DFT results

We ran DFT-PBEsol on RbKMgSnTe4 (space group P422) and found that its cell volume (16 atoms) is 542.0 Å³.
We ran DFT-PBEsol on HfZrSn2O8 (space group P422) and found that its cell volume is 133.5 Å³ and its number of atoms in the cell is 12.
When RuNi₃Al₄ (space group P4/mmm) is calculated with DFT-HSE06, the cell volume is 96.78 Å³, the number of atoms in the cell is 8 and the volume per atom is 12.10 Å³.
When Ca₂Cu₅Zn₁₂ (space group R3̄m) is calculated with DFT-r2SCAN, the cell volume (hexagonal axes, Z = 3) is 856.1 Å³.
When KCrS2 (space group P-3m1) is calculated with DFT-PBEsol, the cell volume (4 atoms) is 79.19 Å³.
We ran DFT-PBE on Li2PtSb (space group F-43m) and found that its cell volume is 260.9 Å³ and its number of atoms in the cell is 16.
When Hf₂V₃Mn (space group R3̄m) is calculated with r²SCAN+rVV10, the cell volume (hexagonal axes) is 276.7 Å³ and the number of atoms in the cell is 18.
We ran DFT-r2SCAN on Pt₃SnSb₅ (space group P2/m) and found that its cell volume is 426.8 Å³ and its number of atoms in the cell is 18.
When Si₂(CN₂)N₂ (space group C2) is calculated with r²SCAN+rVV10, the cell volume is 355.6 Å³, the number of atoms in the cell is 28 and the volume per atom is 12.70 Å³.
When SrSn (space group Cmcm) is calculated with DFT-PBEsol, the cell volume is 269.1 Å³ and the number of atoms in the cell is 8.
When cubic antiperovskite Sr3SiO (space group Pm-3m) is calculated with DFT-r2SCAN, the cell volume (5 atoms) is 128.2 Å³ and the volume per atom is 25.64 Å³.
We ran PET-MAD-S 1.6+D3(BJ) (machine-learned potential) on ordered AgCl₀.₂₅I₀.₇₅ (space group P3m1) and found that its cell volume is 240.8 Å³, its number of atoms in the cell is 8 and its volume per atom is 30.10 Å³.
We ran r²SCAN+rVV10 on GeSi₅ (space group I4̄m2) and found that its cell volume is 245.0 Å³ and its number of atoms in the cell is 12.
We ran PET-OMat-S+D3(BJ) (machine-learned potential) on ordered Hf₀.₅Zr₀.₅O₂ (space group C2/m) and found that its cell volume is 165.8 Å³, its number of atoms in the cell is 12 and its volume per atom is 13.82 Å³.
We ran DFT-PBEsol on Cd₂GeSiP₄ (space group I4̄) and found that its cell volume is 344.0 Å³ and its number of formula units Z is 2.
We ran DFT-HSE06 on LiGaGeO4 (space group Imma) and found that its cell volume (Z = 4) is 275.2 Å³.
We ran DFT-PBEsol on ZnCd₃STe₃ (space group Cm) and found that its cell volume is 478.2 Å³ and its number of formula units Z is 2.
We ran DFT-r2SCAN on MgCaNi₂P₂ (space group P3̄m1) and found that its cell volume (6 atoms) is 91.29 Å³ and its volume per atom is 15.21 Å³.
We ran DFT-PBEsol on Sc3InN4 (space group Pmmm) and found that its cell volume is 92.11 Å³ and its number of formula units Z is 1.
When LuBiO (space group P4/nmm) is calculated with DFT-HSE06, the cell volume (6 atoms) is 131.4 Å³ and the volume per atom is 21.90 Å³.
We ran PBE0 on rhombohedral perovskite praseodymium aluminate and found that its cell volume (hexagonal axes, 30 atoms) is 320.7 Å³.
When AuCu₂GaS₄ (space group C2) is calculated with DFT-r2SCAN, the cell volume is 305.2 Å³ and the number of formula units Z is 2.
When TaMoSi (space group P6̄2m) is calculated with AM05, the cell volume is 134.8 Å³ and the number of formula units Z is 3.
We ran PET-OMat-S (machine-learned potential) on CSi₃ (space group Pmmn) and found that its cell volume is 119.5 Å³, its number of formula units Z is 2 and its volume per atom is 14.94 Å³.
We ran PET-OMat-S (machine-learned potential) on Cr2As (space group P4/nmm) and found that its cell volume (6 atoms) is 80.10 Å³.
We ran r²SCAN+rVV10 on Au₂CSe (space group Amm2) and found that its cell volume is 167.1 Å³ and its number of atoms in the cell is 8.
When TiNiCu (space group I4mm) is calculated with DFT-r2SCAN, the cell volume is 75.76 Å³ and the number of atoms in the cell is 6.
We ran PBE+D3 on Re4Si7 (space group Cm) and found that its cell volume is 594.9 Å³, its number of formula units Z is 4 and its volume per atom is 13.52 Å³.
We ran HSE03 on In₅B₂AsSb₆ (space group R3m) and found that its cell volume (hexagonal axes) is 1226 Å³, its number of atoms in the cell is 42 and its volume per atom is 29.18 Å³.
We ran DFT-r2SCAN on Ba₂Y₂Ge₂O (space group I4/mmm) and found that its cell volume (Z = 2) is 385.9 Å³.
When Na₂TaBiO₆ (space group P4/mmm) is calculated with MACE-MPA-0 (machine-learned potential), the cell volume is 136.5 Å³ and the number of atoms in the cell is 10.
When RhVO₄ (rhodium vanadate) (space group Cmmm) is calculated with DFT-r2SCAN, the cell volume is 120.4 Å³ and the number of formula units Z is 2.